Calculated properties

cubic BaSiC (space group F-43m, No. 216) was studied in hybrid DFT (HSE06), where its calculated energy band gap equals 0.00 eV. Within DFT (r2SCAN), V2O5 (space group Pbam) is found to have a modulus of rigidity of 27.0 GPa, a tensile modulus of 64.9 GPa, a Poisson's ratio ν of 0.20, a calculated density of 3.16 g/cm³, a bulk modulus of 26.8 GPa and an elastic anisotropy (universal index) of 6.0. Experimentally, V2O5 (Pmmn) has a bulk modulus of 50 GPa. Experimentally, V2O5 (orthorhombic, Pmmn) has a density of 3.35 g/cm³ (theoretical density). orthorhombic La2Ir2Zn (space group Immm, No. 71) was studied in DFT (r2SCAN), where its bulk modulus B_0 equals 108 GPa. Within DFT (r2SCAN), Nb4AlSb2 (space group I4/mcm) is found to have a cell volume per atom of 19.6 Å³/atom. Pd4Zn2InSn (space group P4/mmm) was studied in DFT (r2SCAN), where its reflectance at 450 nm equals 35 %, its reflectance at 550 nm equals 42 %, its reflectance at 633 nm equals 75 % and its reflectance at 650 nm equals 80 %. The 119Sn Mössbauer parameters of tetragonal Y5SnSe4 (space group I4/m, No. 87) was studied in r²SCAN+rVV10, where its Sn Mössbauer shift δ (w.r.t. CaSnO3 or SnO2) equals 1.87 mm/s, its quadrupole splitting (QS) at the Sn site equals -0.17 mm/s, its V_zz(Sn) equals 2.08 ×10²¹ V/m² and its η of the EFG at Sn equals 0.00. Within DFT (r2SCAN), tetragonal Ag6GeSO8 (space group I41/amd, No. 141) (under biaxial strain of +0.5% in the (001) plane) is found to have an out-of-plane strain normal to (001) of -0.676 %. Within WC, monoclinic HgTl2PbBr4 (space group C2/m, No. 12) (under biaxial strain of -0.5% in the (100) plane) is found to have a calculated energy band gap of 1.71 eV. An Ir-on-Ga antisite (Ir_{Ga}) in monoclinic BiGaIr2S6 (space group P21/m, No. 11) was studied in r²SCAN with HSE06 band edges (remark: further charges may be stable), where its E(+/0) - E_VBM equals 0.38 eV, its E_CBM - E(+/0) equals 1.26 eV, its E(0/2-) - E_VBM equals 1.26 eV, its E_CBM - E(0/2-) equals 0.38 eV, its E(2-/3-) - E_VBM equals 1.34 eV and its E_CBM - E(2-/3-) equals 0.31 eV. Within r²SCAN+SOC, monoclinic BaP2 (space group P21/c, No. 14) (remark: The undoped crystal's own electrons and holes change the coefficient by 10 μV/K or more up to 10¹⁸ per cm³ at 600 K and up to 10¹⁹ at 900 K, and the second set's often at heavier doping and lower temperature too. Those values hang on the gap, and on giving electrons and holes the same relaxation time. r2SCAN usually makes a gap too narrow. HSE06 gives these bands a gap of 1.12 eV) is found to have an intrinsic Seebeck coefficient at 600 K with DOS scattering of -587 μV K⁻¹ and an intrinsic Seebeck coefficient at 900 K with DOS scattering of -416 μV K⁻¹. Within MACE-MPA-0+D3(BJ) (machine-learned potential), KCN (space group R3m) (at 20 GPa) is found to have a cell volume per atom of 13.5 Å³/atom. Within r²SCAN with HSE06 band edges, Na at the Sr position (Na_{Sr}) in rhombohedral SrNiF6 (space group R-3m, No. 166) (in the growth regime where the defect forms most readily) (remark: further charges may be stable) is found to have a ΔH_f (E_F = E_VBM + E_g/2) of 1.63 eV. Within DFT (r2SCAN), hexagonal ZrPdIn (space group P63/mmc, No. 194) is found to have a lightness in the CIE L*a*b* color space of 79, a CIELAB a* of 1, a colour coordinate b* of 3 and a C*_ab of 3. Within r²SCAN+rVV10, monoclinic Cs3NaPt2(CN)8·3H2O(11-1) (space group C2/c, No. 15) (outermost layer N, subsurface N and C, from the bulk band edges) is found to have an E_vac − E_VBM of 5.76 eV. Within HSE06+D3, a 2D sheet of monoclinic Sb2OSSe (space group C2/m, No. 12) (2-layer slab) is found to have a cleavage energy of 0.30 J m⁻². rhombohedral Ta2InC (space group R-3m, No. 166) was studied in DFT (r2SCAN), where its calculated density equals 12.68 g/cm³, its crystal binding energy relative to isolated atoms equals 6.97 eV/atom and its electronic DOS g(E_F) equals 0.35 per eV per atom.